DFT results

* BaSrZn2F8 in I-4, at 300 K: r2SCAN meta-GGA size of cubic forces relative to harmonic forces in per cent for classical thermal motion 27, percent of heat-carrying phonon scattering due to four-phonon processes 24, percentage contribution of tunneling to thermal conductivity 41
* stannite Cu2ZnGeSe4 in I-42m, at a temperature of 300 K: r2SCAN meta-GGA size of cubic forces relative to harmonic forces in per cent for classical thermal motion 22, percent of heat-carrying phonon scattering due to four-phonon processes 14, percentage contribution of tunneling to thermal conductivity 2